First-principles data

- cubic DyRh3C (space group Pm-3m), p-type carriers: r²SCAN+SOC (remark: The undoped crystal's own electrons and holes change the coefficient by 10 μV/K or more up to 10²⁰ per cm³ at 300 K, up to 10²⁰ at 600 K and up to 10²¹ at 900 K, and the second set's often at heavier doping and lower temperature too. Those values, of which some even have their sign reversed, hang on the overlap, and on giving electrons and holes the same relaxation time. r2SCAN can close a real gap. In the DFT code and without spin-orbit coupling, HSE06 gives these bands no gap) Seebeck coefficient at 900 K (doping 1e+18 per cm³) -7 μV/K, Seebeck coefficient at 900 K (doping 1e+19 per cm³) -7 μV/K, Seebeck coefficient at 900 K (doping 1e+20 per cm³) -4 μV/K, Seebeck coefficient at 900 K (doping 1e+21 per cm³) 28 μV/K
- tetragonal CuPN2 (space group I-42d): r²SCAN with independent particles and HSE06's gap Abbe number 28.6, spread of the onset of absorption between polarisations 0.40 eV, electronic permittivity by independent particles 5.29, limiting solar efficiency of a film 500 nm thick 0.1 %, absorption coefficient at 589 nm 0.00 per μm
- tetragonal Sc5Sn2As (space group I4/mcm): r²SCAN field gradient Vzz (Sn) 11.0 ×10²¹ V/m², field gradient's asymmetry (Sn) 0.81, field gradient Vzz (As) 0.37 ×10²¹ V/m², field gradient's asymmetry (As) 0.00, quadrupole coupling size (As) 2.79 MHz, highest NQR line (As) 1.39 MHz
- orthorhombic Ba2InGaS5 (space group Cmc21), temp. 300 K: r²SCAN+rVV10 frequency below which heat is carried in 100 nm grains (50%) 42 cm-1, frequency below which heat is carried in 100 nm grains (90%) 197 cm-1